First-principles data

CsKLi$_2$Te$_2$ (P4mm, #99)
functional: HSE06
unit cell volume (6 atoms): 201.1 Å³

Y$_6$C$_2$Se$_3$S (C2/m, #12)
functional: r2SCAN
cell volume V: 504.0 Å³
number of formula units Z: 2
volume per atom: 21.00 Å³

Y2Se3S (P1)
functional: r2SCAN
unit cell volume: 154.1 Å³
number of formula units Z: 1

SnCd$_3$Se$_2$Te$_2$ (Pm, #6)
functional: r²SCAN+rVV10
unit-cell volume: 209.1 Å³
number of formula units Z: 1

La$_4$Ag$_3$Zn (P4/mmm, #123)
functional: PBEsol
cell volume V: 208.6 Å³
number of formula units Z: 1

ZnGaAl (P3m1, #156)
functional: r2SCAN
conventional cell volume: 47.67 Å³
number of atoms in the cell: 3

Bi2GeTe4 (R-3m)
functional: r²SCAN+rVV10
conventional cell volume (hexagonal axes): 682.5 Å³
number of atoms in the cell: 21

rock-salt CdO
functional: LDA
unit cell volume (8 atoms): 101.7 Å³